First-principles data

At the DFT-r2SCAN level, RbFeHfF7 in Amm2 shows a net magnetic moment of 0.00 μB per formula unit.

At the DFT-r2SCAN level, monoclinic ScAlSiO5 in P21/c shows a magnetic moment per formula unit of 0.00 μB.

At the DFT-r2SCAN level, tetragonal Tc2Ge in I4/mmm shows a magnetic moment per formula unit of 0.00 μB.

At the r2SCAN+rVV10 level, cubic CaScPd2 in Fm-3m shows a magnetic moment of 0.00 μB/formula unit.